DFT results

formula & space group & theory & crystal cohesive energy [eV atom⁻¹] \\
\hline
V6O13 & C2/m, #12 & r2SCAN meta-GGA & 5.99 \\
Bi4GeTe7 & P-3m1, #164 & r²SCAN+rVV10 & 2.87 \\